First-principles data

| Crystal | Symmetry | Functional | Result |
|---|---|---|---|
| CaTiTeO6 | Pc | r2SCAN | unit cell volume (Z = 2) 217.1 Å³ |
| Zr3Mo2Co2Si2 | Pnma | r2SCAN | unit cell volume (36 atoms) 573.5 Å³ |